Computed values

rhombohedral MoO₃ (molybdenum trioxide) [R3c, rhombohedral], gap: G0W0, wavelength: 193, thickness: 500 by r²SCAN+U with independent particles and G0W0's gap => spread of the absorption onset energy E_onset between polarisations 0.14 eV, linear absorption coefficient at a wavelength of 193 nm 153.72 per μm, theoretical maximum solar cell efficiency for a film 500 nm thick 0.0 %, high-frequency dielectric constant ε∞ in the independent-particle approximation 5.27, reciprocal dispersive power 18.3 [lab value: MoO3 (Pnma): electronic permittivity 5.7]